According to PBE, the (0001) face of D019 WCo3 (6.1 Å thick) has an E_vac − EF of 5.07 eV.
At the GW (G0W0 from PBE) level, K2Te in Fm-3m shows a calculated smallest direct gap of 3.773 eV.
At the PBE level, URu2Sb in P63/mmc shows a mass per unit volume of 11.97 g/cm³, a formation energy with respect to competing phases of 101 meV/atom, an atomisation energy per atom of 5.84 eV/atom and an electronic density of states at the Fermi level N(EF) of 1.43 per eV per atom.
At the r²SCAN+U level, monoclinic NiFe2F6 in C2/m shows a mean atomic volume of 12.4 Å3/atom.
At the r²SCAN+rVV10 level, orthorhombic KPdH4 in Cmmm shows a magnetic moment of 0.00 μB per atom.
According to r²SCAN+rVV10, monoclinic As2PoTe2 in C2/m has a first-step gravimetric O2 capacity of 7.8 %.
At the HSE06 level, trigonal RbLu2ScO5 in P3m1 shows a calculated Eg^dir of 4.93 eV.
According to r2SCAN, MgN2 in I4/mmm (remark: the magnetic order is undecided) has a magnetic moment of 0.26 μB per atom.
At the HSE06 multiphonon capture (equal parabolas, linear coupling) plus radiative capture level, Al3Ga33N36 with the Li–O pair defect shows a log10(h⁺ capture coeff.) of -5.93 cm³/s.
At the PBE+D3 level, orthorhombic CsBC7 in Amm2 shows a formation energy per atom of -0.19 eV/atom.
According to r²SCAN+rVV10, orthorhombic Fr2SnBi2 in Ibam has a calculated Kane parameter Ep for the transition across the lowest direct bandgap of 1.92 eV and a calculated optical absorption edge minus bandgap of 0.40 eV.
According to PBEsol, the (100) face of monoclinic RuIr6 in C2/m (12.7 Å thick) has a surface energy per unit area of 3.60 J m⁻².